Calculated properties

| Compound | Symmetry | Method | Result |
|---|---|---|---|
| AuCu$_{2}$PSe$_{4}$ | I$\bar{4}$2m | PBEsol+D4 | unit cell volume (16 atoms) 330.7 Å³; volume per atom 20.67 Å³ |
| lithium scandate (LiScO$_{2}$) | R$\bar{3}$m | DFT-r2SCAN | unit cell volume (hexagonal axes, Z = 3) 121.4 Å³ |
| HfV$_{2}$IrO$_{8}$ (hafnium vanadium iridium oxide) | C2/m | PET-OMat-S (machine-learned potential) | unit cell volume (Z = 2) 266.6 Å³ |
| Sr$_{4}$SnO$_{5}$ (strontium tin oxide) | P2$_{1}$ | DFT-r2SCAN | unit cell volume 1374 Å³; number of formula units Z 8 |
| Sc-Ta compound ScTa$_{8}$ | I4/mmm | DFT-PBEsol | unit cell volume 325.6 Å³; number of atoms in the cell 18; volume per atom 18.09 Å³ |
| CoFeVO$_{4}$ (cobalt iron vanadium oxide) | P4$_{1}$ | r2SCAN+U | unit cell volume (Z = 4) 296.2 Å³; volume per atom 10.58 Å³ |
| layered perovskite potassium tetrafluoronickelate | - | DFT-r2SCAN | unit cell volume 205.6 Å³; number of atoms in the cell 14 |
| Ta-Ag-Cu compound TaAg$_{2}$Cu$_{3}$ | P4mm | DFT-PBEsol | unit cell volume (6 atoms) 84.98 Å³ |
| RbVN$_{2}$ (rubidium vanadium nitride) | I$\bar{4}$2d | DFT-HSE06 | unit cell volume (16 atoms) 273.5 Å³; volume per atom 17.09 Å³ |
| Mn-Co-Ga compound Mn$_{2}$CoGa | Imm2 | DFT-r2SCAN | unit cell volume (Z = 2) 105.0 Å³ |
| MoReS4 | P-6m2 | rev-vdW-DF2 | unit cell volume 106.1 Å³; number of formula units Z 1 |
| Ti-Co-Cu compound Ti$_{4}$CoCu | P4/mmm | DFT-r2SCAN | unit cell volume (6 atoms) 88.86 Å³; volume per atom 14.81 Å³ |